MACE-MPA-0 (machine-learned potential) gives CuNiCo4 [F-43m] (remark: without LO-TO splitting) an ω_max(Γ) of 401 cm-1.
r²SCAN+rVV10 gives LaAuTe2 [Pbcm] (remark: without LO-TO splitting) an ω_max(Γ) of 164 cm-1.
DFT-PBEsol gives Ga2In3As3Sb2 [Imm2] (remark: without LO-TO splitting) an ω_max(Γ) of 235 cm-1.
MACE-MPA-0 (machine-learned potential) gives HfTi2O [Cmmm] (remark: without LO-TO splitting) an ω_max(Γ) of 393 cm-1.
DFT-PBEsol gives TlSbTeO6 [P312] (-1% biaxial strain in the (0001) plane) (remark: without LO-TO splitting) an ω_max(Γ) of 657 cm-1.
DFT (r2SCAN) predicts that Bi2OS2 [Cmc21] (remark: without LO-TO splitting) has an ω_max(Γ) of 466 cm-1.
DFT (r2SCAN) predicts that CaLaAl3O7 [Cmm2] (remark: without LO-TO splitting) has an ω_max(Γ) of 926 cm-1.
DFT (r2SCAN) gives NaTlSO4 [P31c] (remark: has imaginary modes; without LO-TO splitting) an ω_max(Γ) of 1135 cm-1.